[r²SCAN+rVV10] 2H-VSe2 in P63/mmc, No. 194: elastic constant (C11) = 144 GPa, elastic constant (C12) = 48.3 GPa, elastic constant (C13) = 12.9 GPa, elastic constant (C33) = 37.4 GPa, elastic constant (C44) = 10.9 GPa
[r²SCAN] Co13Pt3 in P-6m2, No. 187 (remark: without LO-TO splitting): highest zone-center phonon = 273 cm-1
[r²SCAN+rVV10 with HSE06 band edges] film of Nb (110) on cubic C (100), lattice match 3 (remark: this method failed a lab check: a barrier's change between two metals on one substrate): electron barrier = 4.10 eV, hole barrier = 1.21 eV
[r²SCAN+rVV10] LaBi3 in Cmcm, No. 63: band centre from the Fermi level (filled shells, Bi 6p) = -2.59 eV
[r²SCAN] AuAl5S8 in F-43m, No. 216, at 300 K: cubic forces at classical thermal displacements percent of harmonic = 16, four phonon percent of heat carrying phonons scattering = 11, tunnelling percent of conductivity = 17
[phonons alone in r²SCAN, at 300 K] Y4As3S in I4/mmm, No. 139: mean free path of electrons at 300 K in r2SCAN = 15.1 nm
[r²SCAN] ScFe5Ga7 in Imm2: plasma frequency = 3.25 eV, rms Fermi velocity = 3.73 ×10⁵ m/s, resistivity times mean free path = 20.2 ×10⁻¹⁶ Ω m², lowest plasma frequency = 2.87 eV, highest plasma frequency = 3.81 eV, resistivity times mean free path along best axis = 15.3 ×10⁻¹⁶ Ω m²
[r²SCAN+rVV10 shifted to the HSE06 gap] InGaThBr6 in P-31c, No. 163: refractive index at long wavelengths = 2.00, electronic permittivity = 4.02, refractive index at 589 nm = 2.09, birefringence at long wavelengths = 0.063, birefringence at 589 nm = 0.072, Abbe number = 16
[r²SCAN+rVV10] monolayer Bi2Se3 on Tl(10-10): unrelaxed work of separation = 0.508 J/m², spacing = 2.667 Å, work function of the contact = 3.715 eV, change of vacuum level on adding the sheet = 0.844 eV
[r²SCAN+U shifted to the HSE06 gap] Y2V3O9 in P21: calculated onset above band gap = 0.02 eV, onset of direct absorption at 10 per μm = 2.39 eV, direct absorption at 589 nm = 0.86 per μm, efficiency of an ideal solar cell 0.5 μm thick by direct absorption = 20.0 %
[r²SCAN] Ti6GaAs2 in P-62m, No. 189: shear modulus = 77.4 GPa, Young's modulus = 196 GPa, Poisson ratio = 0.27, density = 5.79 g/cm³, hydrostatic bulk modulus = 139 GPa, universal anisotropy index = 0.15
[r²SCAN + SOC] ZnGeN2 in I-42d, No. 122, holes: Seebeck coefficient at 600 K (doping 1e+18 per cm³) = 699 μV/K, Seebeck coefficient at 600 K (doping 1e+19 per cm³) = 502 μV/K, Seebeck coefficient at 600 K (doping 1e+20 per cm³) = 314 μV/K, Seebeck coefficient at 600 K (doping 1e+21 per cm³) = 157 μV/K
[HSE06] MnTa2S6 in P-1: calculated least direct gap = 0.82 eV, calculated band gap with spin-orbit coupling = 0.77 eV
[r²SCAN] Mg2MnIr5B2 in P4/mbm: elastic constant (C11) = 333 GPa, elastic constant (C12) = 173 GPa, elastic constant (C13) = 133 GPa, elastic constant (C33) = 465 GPa, elastic constant (C44) = 125 GPa, elastic constant (C66) = 107 GPa
[r²SCAN+U] K3LiPu2O9 in P-3m1: mean Bader basin volume (K) = 17.7 Å³, mean Bader basin volume (Li) = 3.5 Å³, mean Bader basin volume (Pu) = 13.0 Å³, mean Bader basin volume (O) = 15.0 Å³
[r²SCAN shifted to the HSE06 gap + SOC] Cs2PbBr2F2 in I4/mmm: refractive index at 589 nm (across c) = 1.80, refractive index at 589 nm (along c) = 2.03
[r²SCAN + SOC] MnNiGe in P4/nmm, No. 129: spin magnetisation = 0.92 T
[PBEsol] LaSi2Sb in P4/mmm: calculated band gap = 0.00 eV
[r²SCAN+rVV10] CsRb2InSb2 in Ibam: field gradient Vzz (Sb) = -25.0 ×10²¹ V/m², field gradient's asymmetry (Sb) = 0.28, quadrupole coupling size (Sb) = 328 MHz, highest NQR line (Sb) = 96.9 MHz
[r²SCAN] Hf4GaN2 in P63/mmc, (10-10) surface: work function = 3.87 eV
[r²SCAN] MgAu2Bi in P4/mmm, No. 123: interband ε2 (0.5 eV) = 22, interband ε2 (0.75 eV) = 17, interband ε2 (1 eV) = 24, interband ε2 (1.25 eV) = 26, interband ε2 (1.5 eV) = 39, interband ε2 (2 eV) = 30
[r²SCAN+U] Co3Mn3V2O16 in P1, No. 1: magnetic moment = 0.42 μB/atom
[r²SCAN, from the optical spectrum] Sr2IrO4 in I41/acd: plasma energy of the free electrons = 2.35 eV
[r²SCAN] Al2GeO5 in Cmcm, No. 63: mean Bader charge (Al) = 2.59 e, mean Bader charge (Ge) = 2.57 e, mean Bader charge (O) = -1.55 e
[r²SCAN with HSE06 band edges] ZnSb2O6 in P42/mnm, No. 136, Zn_Sb, in the growth that favours it most: formation energy with Fermi level at valence band top (charge -3) = 11.05 eV
[r²SCAN+U] MgNi4CoO8 in P-1: shear modulus = 88.5 GPa, Young's modulus = 223 GPa, Poisson ratio = 0.26, density = 5.31 g/cm³, hydrostatic bulk modulus = 154 GPa, universal anisotropy index = 0.20
[r²SCAN] Y5GeAs4 in I4/m, No. 87: band centre from the Fermi level (filled shells, As 4s) = -10.08 eV, electrons per atom (filled shells, As 4p) = 3.9, band centre from the Fermi level (filled shells, As 4p) = -2.00 eV
[r²SCAN] Ba2Hf2Si3O12 in P212121, No. 19: density = 5.65 g/cm³, energy above competing phases = 2 meV/atom, cohesive energy = 6.82 eV/atom
[r²SCAN] Rb2(H3PO4)(SeO4) in Pc, No. 7: bulk over shear modulus = 2.38, longitudinal sound speed = 3.40 km/s, transverse sound speed = 1.76 km/s, mean sound speed = 1.97 km/s, Debye temperature = 240 K, minimum lattice thermal conductivity = 0.65 W/(m K)
[r²SCAN] GdBiO4 in C2/c, No. 15: volume = 13.6 Å³/atom
[PBEsol] Ru2RhCo3 in P3m1, No. 156 (remark: without LO-TO splitting): highest zone-center phonon = 290 cm-1
[r²SCAN] Zr2Nb in P4/nmm, No. 129: mean Bader charge (Zr) = 0.22 e, mean Bader charge (Nb) = -0.43 e